{"formula": "Ba2Pb intermetallic", "sg": "C2/m", "xc": "HSE06 with spin-orbit coupling", "band gap by HSE06 with spin-orbit coupling [eV]": 0.00, "inversion energy by HSE06 (negative if inverted) [eV]": -0.78, "topological band gap by HSE06 [eV]": 0.00}
{"formula": "AlN", "case": "Mo migration by the interstitial mechanism, wurtzite, charge +2, unpaired electrons: 2", "xc": "RPA+ on HSE06's orbitals", "remark": "this method missed its lab check", "migration barrier (within the (0 0 1) plane) [eV]": 2.36}
{"formula": "strontium iron nitride SrFeN3", "sg": "Cmcm", "xc": "r²SCAN", "energy above hull [meV/atom]": 0.0, "cohesive energy [eV/atom]": 4.66, "density [g/cm³]": 4.46}
{"formula": "Sc6As3SeS2", "sg": "C2/m", "xc": "r²SCAN", "states at the Fermi level per eV per atom of its element (Sc 3d)": 0.66, "states at the Fermi level per eV per atom of its element (As 4s)": 0.003, "states at the Fermi level per eV per atom of its element (As 4p)": 0.067, "states at the Fermi level per eV per atom of its element (Se 4p)": 0.070, "states at the Fermi level per eV per atom of its element (S 3p)": 0.055}
{"formula": "amorphous Hf68Ta26Zr6 oxide", "xc": "r2SCAN+rVV10", "remark": "a learned potential made the glass", "density [g/cm³]": 8.661, "Young's modulus [GPa]": 140.177, "mean coordination of the cations": 6.246, "mean bond length [Å]": 2.074, "formation energy [eV/atom]": -3.525}
{"formula": "yttrium iridium oxide Y2IrO6", "sg": "P2_1/c", "xc": "r2SCAN and HSE06", "static dielectric constant": 16.0}
{"formula": "yttrium ruthenium oxide YRuO4", "sg": "P2_1/c", "case": "(001) facet, O termination above Y", "xc": "r²SCAN", "outer atoms move out from slab middle (O) [Å]": -0.03}
{"formula": "thallium manganese vanadium fluoride Tl2MnVF6", "sg": "Fm-3m", "xc": "HSE", "theoretical least direct gap [eV]": 2.22, "theoretical band gap with spin-orbit coupling [eV]": 2.00}
{"formula": "La4O2Se3", "sg": "C2/m", "xc": "r²SCAN", "formation energy [eV per atom]": -2.80}
{"formula": "Ca2FeRhSn4 intermetallic", "sg": "Amm2", "xc": "r²SCAN", "sizes of spin moments (with spin-orbit coupling, Fe) [μB]": 2.63, "net spin moment (with spin-orbit coupling) [μB per formula unit]": 2.25}
{"formula": "RbGeBr3", "sg": "Pna2_1", "case": "conduction electrons", "xc": "r2SCAN with spin–orbit coupling", "Seebeck coefficient at 900 K (doping 1e+18 per cm³) [μV/K]": -694, "Seebeck coefficient at 900 K (doping 1e+19 per cm³) [μV/K]": -497, "Seebeck coefficient at 900 K (doping 1e+20 per cm³) [μV/K]": -308, "Seebeck coefficient at 900 K (doping 1e+21 per cm³) [μV/K]": -145}
{"formula": "sodium bismuth indium sulfide Na4BiIn3S8", "sg": "R-3m", "case": "300 K", "xc": "r²SCAN", "lattice thermal conductivity within one 100 nm grain (a) [W/(m K)]": 1.6, "lattice thermal conductivity within one 100 nm grain (b) [W/(m K)]": 1.6, "lattice thermal conductivity within one 100 nm grain (c) [W/(m K)]": 0.79}
{"formula": "titanium palladium aluminum antimonide Ti2Pd2AlSb", "sg": "I-42d", "case": "substitutional tin impurity at the antimony site (Sn_{Sb})", "xc": "r2SCAN with HSE06 band edges", "transition level above valence band (0/-1) [eV]": 0.09, "transition level below conduction band (0/-1) [eV]": 0.78}
{"formula": "lanthanum bismuth telluride La4Bi2Te", "sg": "I-42d", "xc": "r2SCAN+rVV10", "permittivity at 633 nm (ε1)": 2.8, "permittivity at 633 nm (ε2)": 4.9}
{"formula": "NiCu4Zn3 intermetallic", "sg": "C2/m", "xc": "r²SCAN", "absorption of a small sphere in water (400 to 700 nm) [μm²/μm³]": 19, "absorption of a small sphere in water (700 to 1350 nm) [μm²/μm³]": 3.3}
{"formula": "Cu2ZnSnSe4(001) deposited on BaSnO3(100), coincidence cell 2", "xc": "r2SCAN+rVV10", "work of separation [J/m²]": 1.57, "shortest distance across [Å]": 2.11, "interface dipole [eV]": 1.16}
{"formula": "lanthanum yttrium tin nitride La2YSnN", "sg": "P4/mmm", "xc": "r2SCAN+rVV10", "absorption of a small sphere in water (400 to 700 nm) [μm²/μm³]": 16, "absorption of a small sphere in water (700 to 1350 nm) [μm²/μm³]": 9.7}
{"formula": "Sr6MgAu intermetallic", "sg": "Amm2", "xc": "r²SCAN", "nearest neighbours (Mg–Au) [Å]": 2.75, "nearest neighbours (Sr–Au) [Å]": 3.26, "nearest neighbours (Sr–Mg) [Å]": 3.49, "nearest neighbours (Sr–Sr) [Å]": 4.01}
{"formula": "thallium mercury tin chloride Tl2HgSn3Cl8", "sg": "R3m", "xc": "r2SCAN+rVV10", "nearest neighbours (Sn–Cl) [Å]": 2.69, "nearest neighbours (Tl–Cl) [Å]": 2.93, "nearest neighbours (Hg–Cl) [Å]": 3.36}
{"formula": "K6Si2O7", "sg": "P2_1/c", "case": "substitutional phosphorus impurity at the silicon site (P_{Si}), in the growth regime where the defect forms most readily", "xc": "r2SCAN with HSE06 band edges", "remark": "further charges may be stable", "formation energy with Fermi level in mid gap [eV]": 0.05}
{"formula": "Mn3Ir intermetallic", "sg": "Pm-3n", "xc": "HSE", "remark": "not the ground state; without LO-TO splitting", "highest zone-center phonon [cm⁻¹]": 359}
{"formula": "PtSbTe", "sg": "Pmn2_1", "xc": "r2SCAN+rVV10", "nearest neighbours (Pt–Sb) [Å]": 2.66, "nearest neighbours (Pt–Te) [Å]": 2.72}
{"formula": "copper magnesium gallium telluride CuMg2GaTe4", "sg": "I-42m", "xc": "derived from AMSET without the carriers' screening of phonons (r2SCAN's bands fitted to HSE06's, with spin-orbit coupling), and from the phonons' Boltzmann equation (r2SCAN)", "peak figure of merit with holes at 600 K for the lattice scaled from 300 K": 0.242}
{"formula": "3R-MoS2", "sg": "R3m", "case": "substitutional arsenic impurity at the molybdenum site (As_{Mo}), sublattice concentration 1/16", "xc": "DFT-LDA", "remark": "doubtful: it includes the strain energy of another functional's geometry", "substitution energy [eV]": 5.45}